{"compound": "CoPdGe4", "space_group": "R-3m", "method": "r2SCAN meta-GGA", "conventional cell volume (hexagonal axes) [Å³]": 293.2, "number of formula units Z": 3}